Calculated properties

Within DFT-LDA, In2GeSiO7 (space group No. 8) is found to have a calculated band gap of 2.35 eV.